We ran r²SCAN+D3(BJ) on O<sub>S</sub> in TaS<sub>2</sub> (tantalum sulfide) (R-3m) (5.56% O) and found that its mean distance from the doped site to its 3 nearest neighbours is 2.099 Å.